Computed values

crystal & symmetry & method & result \\
\hline
HgPb$_{3}$Se$_{4}$ & P4/mmm & r2SCAN+SOC & cell volume V (Z = 1) 223.6 Å³ \\
Mn5Te4 & I4/m & PBEsol & cell volume V 330.5 Å³; number of formula units Z 2; volume per atom 18.36 Å³ \\
LiN$_{3}$Si$_{2}$ & Cmc2$_{1}$ & r2SCAN+rVV10 & cell volume V 231.4 Å³; number of formula units Z 4 \\
SnGe2SiO8 & Cmmm & PBEsol & cell volume V 232.1 Å³; number of atoms in the cell 24 \\